Calculated properties

r2SCAN run on Rh2GaAl (Pmma, orthorhombic) finished: reflectance at 450 nm = 44 %, reflectance at 550 nm = 42 %, reflectance at 633 nm = 44 %, reflectance at 650 nm = 45 %